First-principles data

When orthorhombic Cr8P5 (Amm2) is calculated with r²SCAN, the mean Bader atomic volume of chromium is 10.8 Å^3 and the mean Bader atomic volume of phosphorus is 18.1 Å^3. When tetragonal Ta4Ru5Ga (P4/mmm) is calculated with r²SCAN, the mean Bader atomic volume of tantalum is 13.2 Å^3, the mean Bader atomic volume of ruthenium is 17.7 Å^3 and the mean Bader atomic volume of gallium is 11.7 Å^3. We ran r²SCAN on orthorhombic ScAg2Sn (Pmmn) and found that its mean Bader atomic volume of scandium is 12.4 Å^3, its mean Bader atomic volume of silver is 21.3 Å^3 and its mean Bader atomic volume of tin is 25.7 Å^3. We ran r2SCAN+rVV10 on tetragonal Tl2AgCuSe4 (I-4) and found that its mean Bader atomic volume of thallium is 26.8 Å^3, its mean Bader atomic volume of silver is 23.6 Å^3, its mean Bader atomic volume of copper is 15.3 Å^3 and its mean Bader atomic volume of selenium is 30.7 Å^3. When monoclinic Ni2AuZn8 (C2/m) is calculated with r²SCAN, the mean Bader atomic volume of nickel is 12.8 Å^3, the mean Bader atomic volume of gold is 20.8 Å^3 and the mean Bader atomic volume of zinc is 12.6 Å^3. When monoclinic LiTlBaBr4 (P2_1/m) is calculated with r2SCAN+rVV10, the mean Bader atomic volume of lithium is 3.6 Å^3, the mean Bader atomic volume of thallium is 32.6 Å^3, the mean Bader atomic volume of barium is 27.5 Å^3 and the mean Bader atomic volume of bromine is 40.0 Å^3. We ran r²SCAN on orthorhombic Y5ZrZn6 (Cmmm) and found that its mean Bader atomic volume of yttrium is 17.3 Å^3, its mean Bader atomic volume of zirconium is 19.3 Å^3 and its mean Bader atomic volume of zinc is 26.0 Å^3. When Sr2RhO3 (Immm) is calculated with r²SCAN, the mean Bader atomic volume of strontium is 16.2 Å^3, the mean Bader atomic volume of rhodium is 16.8 Å^3 and the mean Bader atomic volume of oxygen is 13.6 Å^3. We ran r²SCAN on orthorhombic WNiRh2 (Pmmn) and found that its mean Bader atomic volume of tungsten is 13.1 Å^3, its mean Bader atomic volume of nickel is 10.7 Å^3 and its mean Bader atomic volume of rhodium is 14.7 Å^3. We ran r²SCAN on hexagonal Hf6SnSb2 (P-62m) and found that its mean Bader atomic volume of hafnium is 18.3 Å^3, its mean Bader atomic volume of tin is 27.1 Å^3 and its mean Bader atomic volume of antimony is 30.4 Å^3. We ran r2SCAN+U on LiCrGe2O6 (C2/c) and found that its mean Bader atomic volume of lithium is 3.5 Å^3, its mean Bader atomic volume of chromium is 7.8 Å^3, its mean Bader atomic volume of germanium is 7.4 Å^3 and its mean Bader atomic volume of oxygen is 14.2 Å^3. We ran r2SCAN+U+rVV10 on triclinic CsPb2CrBr8 (P-1) and found that its mean Bader atomic volume of cesium is 38.7 Å^3, its mean Bader atomic volume of lead is 25.3 Å^3, its mean Bader atomic volume of chromium is 10.1 Å^3 and its mean Bader atomic volume of bromine is 36.8 Å^3. When monoclinic RbTl2MoBr6 (P2_1/c) is calculated with r2SCAN+U+rVV10, the mean Bader atomic volume of rubidium is 28.3 Å^3, the mean Bader atomic volume of thallium is 32.3 Å^3, the mean Bader atomic volume of molybdenum is 15.3 Å^3 and the mean Bader atomic volume of bromine is 37.4 Å^3. We ran r²SCAN on monoclinic CuAu3Ge (P2_1/m) and found that its mean Bader atomic volume of copper is 11.6 Å^3, its mean Bader atomic volume of gold is 18.7 Å^3 and its mean Bader atomic volume of germanium is 14.9 Å^3. When orthorhombic BaCuAlP2 (Cmme) is calculated with r²SCAN, the mean Bader atomic volume of barium is 27.4 Å^3, the mean Bader atomic volume of copper is 16.7 Å^3, the mean Bader atomic volume of aluminum is 6.1 Å^3 and the mean Bader atomic volume of phosphorus is 30.9 Å^3. When CrB-type TaB is calculated with r²SCAN, the mean Bader atomic volume of tantalum is 12.9 Å^3 and the mean Bader atomic volume of boron is 9.6 Å^3. We ran r²SCAN on triclinic Zr6PdN (P-1) and found that its mean Bader atomic volume of zirconium is 19.6 Å^3, its mean Bader atomic volume of palladium is 28.2 Å^3 and its mean Bader atomic volume of nitrogen is 11.9 Å^3. When rhombohedral Y2Pt6P (R-3m) is calculated with r²SCAN, the mean Bader atomic volume of yttrium is 13.6 Å^3, the mean Bader atomic volume of platinum is 19.7 Å^3 and the mean Bader atomic volume of phosphorus is 11.7 Å^3. We ran r²SCAN on Ca2AuSi2 (C2/m) and found that its mean Bader atomic volume of calcium is 14.2 Å^3, its mean Bader atomic volume of gold is 29.2 Å^3 and its mean Bader atomic volume of silicon is 27.0 Å^3. When Sc5NiTe2 (Pbam) is calculated with r²SCAN, the mean Bader atomic volume of scandium is 13.9 Å^3, the mean Bader atomic volume of nickel is 31.6 Å^3 and the mean Bader atomic volume of tellurium is 37.3 Å^3. When tetragonal HfNi2Si3 (I4/mmm) is calculated with r²SCAN, the mean Bader atomic volume of hafnium is 13.3 Å^3, the mean Bader atomic volume of nickel is 13.9 Å^3 and the mean Bader atomic volume of silicon is 13.8 Å^3. When tetragonal Ti4TaIr5 (P4/mmm) is calculated with r²SCAN, the mean Bader atomic volume of titanium is 8.8 Å^3, the mean Bader atomic volume of tantalum is 13.3 Å^3 and the mean Bader atomic volume of iridium is 20.4 Å^3. When tetragonal Cu7Ag (P4/mmm) is calculated with r²SCAN, the mean Bader atomic volume of copper is 11.7 Å^3 and the mean Bader atomic volume of silver is 15.5 Å^3. When orthorhombic Y2CuSn6 (Cmmm) is calculated with r²SCAN, the mean Bader atomic volume of yttrium is 17.4 Å^3, the mean Bader atomic volume of copper is 15.1 Å^3 and the mean Bader atomic volume of tin is 28.7 Å^3.